First-principles data

DFT (r2SCAN) run on zinc-blende SiC, +3.6% shear strain between [001] and [110] finished: hole mass (harmonic mean over directions) = 0.487 m_e [lab value: unstrained SiC (3C, F-43m): hole mass 0.45 m_e]
SCAN run on alpha-GeTe finished: hole mass (harmonic mean over directions) = 0.121 m_e [lab value: hole mass 0.3 m_e (2e+20 carriers per cm³, density-of-states)]
DFT (r2SCAN) run on tetragonal ordered Sc0.5In0.5N in No. 122 finished: hole mass (harmonic mean over directions) = 1.663 m_e
PBE+D3(BJ) run on CsMgF3 in Pm-3m, +3% uniaxial strain along [111], other dimensions held finished: hole mass (harmonic mean over directions) = 1.375 m_e, energy relative to the unstrained cell = 4.555 meV/atom, uniaxial stress, positive in tension = 3.717 GPa